First-principles data

Q: What does DFT (PBE) give for Cs3CrCl5 (space group #140)?
A: The unit-cell volume is 1332 Å³, the number of atoms in the cell is 36 and the volume per atom is 37.01 Å³.

Task: estimate the DFT (r2SCAN) result for blue gold (AuIn2).
Answer: unit cell volume 284.3 Å³ and number of formula units Z 4

Q: What does hybrid DFT (HSE06) give for BaAgCu2 (space group #166)?
A: The volume of the unit cell (hexagonal axes, Z = 3) is 292.7 Å³ and the volume per atom is 24.39 Å³.

Q: What does DFT (PBEsol) give for BaSr2Tl4O9 (space group #155)?
A: The conventional cell volume (hexagonal axes, Z = 3) is 777.5 Å³.